crystal  space group  system  functional  remark  result  measured
Co1 Mg1 Ni4 O8  P-1  -  r2SCAN+U  -  absolute value of the nuclear quadrupole coupling constant of cobalt 162 MHz; position of the highest-frequency peak in the cobalt NQR spectrum 34.6 MHz  -
Au1 Mg1 Rh1  Cm  -  r2SCAN  -  single-crystal elastic constant C11 200 GPa; single-crystal elastic constant C12 127 GPa; single-crystal elastic constant C13 91.3 GPa; single-crystal elastic constant C22 191 GPa; single-crystal elastic constant C23 111 GPa; single-crystal elastic constant C33 229 GPa  -
Ga4 Ge1 Sb2 Se1  I-42m  point defect Sn_Sb, 1 in 10  r2SCAN+D3(BJ)-ATM  doubtful  substitutional energy 1.0 eV  -
Mg1 Rh4 Sn3  I4/mmm  -  r2SCAN  -  unscreened Drude plasma energy 4.84 eV; smallest principal value of unscreened ħω_p 4.18 eV; lowest plasmon energy 16.97 eV; solar absorptivity of the opaque material 43 %; daylight transmittance of a 10 nm film 31 %; spectral width of the hyperbolic regime 0.00 eV  -
La1 Pd4 Sb2  P4_2/mnm  -  r2SCAN  -  mean atomic volume 20 Å3/atom  -
B2 MgAg  Pm-3m  -  SCAN  -  formation energy per atom -0.3 eV per atom  formation enthalpy -37.6 kJ/mol, or -0.195 eV/atom (B2)
Zr3NiSb7  Pnma  -  r2SCAN  -  reflectance at 450 nm 54 %; reflectance at 550 nm 53 %; reflectance at 633 nm 55 %; reflectance at 650 nm 55 %  -
KAgMgBr4  P21/m  -  r2SCAN+rVV10  -  n-type DOS effective mass 0.36 m₀; conduction band effective density of states N_c at 300 K 5.3e+18 per cm³; energy distance from the lowest conduction band to the next 1.16 eV; effective hole mass 5.3 m₀; hole density-of-states effective mass 8.7 m₀; N_v at 300 K 6.4e+20 per cm³  -
Al1 Ca1 La1 O4  I4mm  -  r2SCAN  -  formation energy per atom -3.5 eV per atom  -
film of tetragonal Ni3P(110) on orthorhombic BaAg2(121)  -  -  r2SCAN+rVV10  -  work per unit area to separate the interface into two free surfaces 1.80 J/m²; minimum atom–atom distance between film and substrate 2.46 Å; contact potential difference 2.28 eV  -
Ga1 N1 O2 Zn2(100) slab  Cmc2_1  ZnO termination above GaN, from the bulk band edges  r2SCAN  -  surface electron affinity χ 4.3 eV  -
Pd4TlSb2As  Imm2  -  r2SCAN  -  V_zz(Tl) -6.70 ×10²¹ V/m²; electric field gradient asymmetry η at the thallium nucleus 0.43; V_zz(Sb) 3.66 ×10²¹ V/m²; electric field gradient asymmetry η at the antimony nucleus 0.49; absolute value of the nuclear quadrupole coupling constant of antimony 48.1 MHz; position of the highest-frequency peak in the antimony NQR spectrum 13.8 MHz  -
Br5 Cs3 Fe1  I4/mcm  -  r2SCAN+U+rVV10  -  phonon free energy F_ph(50 K) 13 meV per atom; phonon free energy F_ph(100 K) 1 meV per atom; phonon free energy F_ph(200 K) -36 meV per atom; phonon free energy F_ph(298 K) -86 meV per atom; phonon free energy F_ph(600 K) -282 meV per atom; phonon free energy F_ph(1000 K) -603 meV per atom  -
Sr2BeSi2O7  P-421m  -  r2SCAN  -  density ρ 3.90 g/cm³; energy relative to competing phases 2 meV per atom; atomisation energy per atom 6.27 eV per atom  -
film of L12 NbRh3(110) on trigonal Si3N4(10-10)  -  -  r2SCAN+rVV10  this method failed a lab check: work of separation  work per unit area to separate the interface into two free surfaces 3.45 J/m²  -
Au3 Mg8 Sn2  Cmmm  -  r2SCAN  -  density of states at the Fermi level 0.23 per eV per atom  -